| crystal | symmetry | theory | Frohlich binding (hole) [meV] | Frohlich binding (electron) [meV] |
|---|---|---|---|---|
| antifluorite sodium selenide | - | DFT-r2SCAN | 129 | 40 |
| barium ditelluride | I4/mcm | DFT-r2SCAN | 15 | 16 |